Q: What does HSE06 give for monoclinic SbGa₃NAs₃ (space group #6)?
A: The bulk modulus is 56 GPa.

Task: estimate the HSE06 result for monoclinic TiNiCu₂ (space group #11) (biaxial ε_∥ = +1%, (001) plane).
Answer: D(E) averaged from about 0.2 eV below to about 0.2 eV above E_F 0.302 states/eV per atom, energy difference ΔE with respect to the unstrained lattice 1.925 meV/atom and mean biaxial stress (tension positive) 2.520 GPa